First-principles data

Crystal & Symmetry & Functional & Result \\
\hline
CrNbO₄ & No. 109 & r2SCAN+U shifted to the HSE06 gap & refractive index at long wavelengths 2.31; electronic permittivity 5.35; refractive index at 589 nm 2.40; birefringence at long wavelengths 0.104; birefringence at 589 nm 0.106; Abbe number 20 \\
Ba₂LuUO₆ & No. 225 & r2SCAN+U shifted to the HSE06 gap & refractive index at long wavelengths 2.00; electronic permittivity 4.00; refractive index at 589 nm 2.04; Abbe number 37; onset of direct absorption at 1 per μm 5.34 eV; calculated onset above band gap 1.24 eV \\